MnAg3S4 (space group #121) by DFT-r2SCAN → unit cell volume 346.2 Å³, number of formula units Z 2, volume per atom 21.64 Å³
In2AlAs2Bi (space group #8) by r²SCAN+D3(BJ) → unit cell volume (Z = 2) 346.5 Å³
YHfNbO6 (space group Pc) by DFT-r2SCAN → unit cell volume (Z = 2) 215.1 Å³, volume per atom 11.95 Å³
Y2Mg2Si2Te (space group #194) by r²SCAN+rVV10 → unit cell volume (Z = 2) 346.8 Å³
Mn2RuAl2Ga (space group I4mm) by PET-OMat-S (machine-learned potential) → unit cell volume 320.8 Å³, number of formula units Z 4
BaCo(AsO4)2 (space group #148) by r²SCAN+U → unit cell volume (hexagonal axes, Z = 3) 469.4 Å³
Ti2SiGe (space group #47) by DFT (LDA) → unit cell volume 58.05 Å³, number of formula units Z 1
K2TaSbO6 (space group #123) by DFT-HSE06 → unit cell volume 125.2 Å³, number of formula units Z 1
Ir5CuAl4 (space group P4/mmm) by PET-OMat-S (machine-learned potential) → unit cell volume 136.2 Å³, number of atoms in the cell 10
TiRhPdAu (space group Pmmm) by DFT-r2SCAN → unit cell volume 60.28 Å³, number of atoms in the cell 4
CuInF4 (space group #65) by SevenNet-l3i5 (machine-learned potential) → unit cell volume (Z = 2) 175.8 Å³, volume per atom 14.65 Å³
ZrNb9 (space group P4/m) by DFT-r2SCAN → unit cell volume (Z = 1) 184.9 Å³, volume per atom 18.49 Å³
La2Pt3Pd3 (space group P-4m2) by DFT-PBEsol → unit cell volume (Z = 1) 146.4 Å³
CaIrPtSi2 (space group I-4m2) by DFT-r2SCAN → unit cell volume (Z = 2) 167.7 Å³
BaSiH3 (space group #12) by DFT-HSE06 → unit cell volume (20 atoms) 341.4 Å³
ZrCu2Ga (space group #194) by r²SCAN+SOC → unit cell volume (8 atoms) 120.9 Å³
NiZn2Al (space group #6) by DFT-r2SCAN → unit cell volume 1058 Å³, number of formula units Z 20
TlAlThS4 (space group #11) by r²SCAN+rVV10 → unit cell volume 354.6 Å³, number of atoms in the cell 14
zirconium orthogermanate (space group #65) by revPBE → unit cell volume 141.5 Å³, number of atoms in the cell 12
SrPd2As2 (space group #139) by PET-OMAD-S (machine-learned potential) → unit cell volume (Z = 2) 194.7 Å³
Al4P3As (space group #156) by DFT-r2SCAN → unit cell volume 168.5 Å³, number of formula units Z 1, volume per atom 21.06 Å³
La3GdNi4 (space group #156) by DFT-r2SCAN → unit cell volume (8 atoms) 202.5 Å³
K3Au3Br8 (space group #15) by r²SCAN+rVV10 → unit cell volume 1693 Å³, number of formula units Z 4
AgPd(IO3)3 (space group P-1) by LAK → unit cell volume (Z = 2) 460.0 Å³